Calculated properties

Compound; Space group; Case; Functional; Result
monoclinic CaZrP₂O₈; C2/m, No. 12; -; PBEsol; calculated direct band gap 3.768 eV
rhombohedral Al₇P₄Sb₃; R3m, No. 160; in the Ga₇P₄Sb₃ lattice; TPSS; calculated direct band gap 0.663 eV
(110)-oriented cubic CaCuBi surface; F4̄3m, No. 216; film thickness 7.0 Å; SOGGA; calculated direct band gap 0.378 eV
trigonal BaMgAg₂V₂O₈; P3̄, No. 147; uniaxial strain ∥ [11̄00]: +2.25%; HSE12s; "calculated direct band gap 5.032 eV; total energy per atom referenced to zero strain 2.135 meV per atom; σ (uniaxial, tension positive) 2.235 GPa"
tetragonal lead titanate; -; uniaxial strain ∥ [100]: +2%; HSE06; calculated direct band gap 3.903 eV
orthorhombic In₃GaO₆; Cmc2₁, No. 36; 12 GPa; PBEsol0; calculated direct band gap 3.227 eV
triclinic C₁₀H₈N₂S; P1̄, No. 2; 1.5 GPa; HSE06+D3(BJ); "calculated direct band gap 4.130 eV; harmonic mean of the directional hole effective masses 2.663 m_0"
Na3Ag3Sb2; R-3m; +2% uniaxial strain along [0001], other dimensions held; r²SCAN+rVV10; calculated direct band gap 0.908 eV